Calculated properties

Within PBEsol, harmonic, L21 AlHfPd2 is found to have a ratio of the lowest phonon gap's upper edge to its lower (1 if there is no gap) by PBEsol of 1.51, a zero-point energy by PBEsol of 25.0 meV per atom, a vibrational entropy at 298 K by PBEsol of 160.4 J/(mol K) and a harmonic heat capacity at 298 K by PBEsol of 95.6 J/(mol K).
Within PBEsol, harmonic, CdB2O4 (Ama2) is found to have a ratio of the lowest phonon gap's upper edge to its lower (1 if there is no gap) by PBEsol of 1, a zero-point energy by PBEsol of 105.3 meV per atom and a vibrational entropy at 298 K by PBEsol of 91.0 J/(mol K).
Within PBEsol, harmonic, Pd2CsH (Fd-3m) is found to have a ratio of the lowest phonon gap's upper edge to its lower (1 if there is no gap) by PBEsol of 4.72, a zero-point energy by PBEsol of 61.8 meV per atom and a vibrational entropy at 298 K by PBEsol of 151.6 J/(mol K).
SrPt3P (P4/nmm) (element: Sr) was studied in PBEsol, harmonic, where its ratio of the lowest phonon gap's upper edge to its lower (1 if there is no gap) by PBEsol equals 1.54, its zero-point energy by PBEsol equals 27.8 meV per atom, its vibrational entropy at 298 K by PBEsol equals 196.5 J/(mol K), its harmonic heat capacity at 298 K by PBEsol equals 117.5 J/(mol K), its mean frequency of Sr's vibrations by PBEsol equals 130 cm⁻¹ and its root-mean-square displacement of Sr along one axis at 298 K by PBEsol equals 0.088 Å.
Zn2Ca (Fd-3m) was studied in PBEsol, harmonic, where its ratio of the lowest phonon gap's upper edge to its lower (1 if there is no gap) by PBEsol equals 1, its zero-point energy by PBEsol equals 23.9 meV per atom, its vibrational entropy at 298 K by PBEsol equals 116.1 J/(mol K) and its harmonic heat capacity at 298 K by PBEsol equals 72.3 J/(mol K). When Zn2Ca (Imma) is measured, the standard entropy is 101.7 J/(mol K) (298 K).
PbSbO2I (I4mm) was studied in PBEsol, harmonic, where its ratio of the lowest phonon gap's upper edge to its lower (1 if there is no gap) by PBEsol equals 1, its zero-point energy by PBEsol equals 34.3 meV per atom and its vibrational entropy at 298 K by PBEsol equals 180.0 J/(mol K).
Within PBEsol, harmonic, TlCsI4 (I-4) (element: Cs) is found to have a ratio of the lowest phonon gap's upper edge to its lower (1 if there is no gap) by PBEsol of 1.82, a zero-point energy by PBEsol of 10.5 meV per atom, a vibrational entropy at 298 K by PBEsol of 397.2 J/(mol K), a harmonic heat capacity at 298 K by PBEsol of 148.2 J/(mol K) and a mean frequency of Cs's vibrations by PBEsol of 28 cm⁻¹.
IrLaGe2 (Cmcm) (element: Ge) was studied in PBEsol, harmonic, where its ratio of the lowest phonon gap's upper edge to its lower (1 if there is no gap) by PBEsol equals 1, its zero-point energy by PBEsol equals 25.8 meV per atom, its vibrational entropy at 298 K by PBEsol equals 153.6 J/(mol K), its mean frequency of Ge's vibrations by PBEsol equals 166 cm⁻¹, its mean force constant of Ge by PBEsol equals 136 N/m and its root-mean-square displacement of Ge along one axis at 0 K by PBEsol equals 0.0422 Å.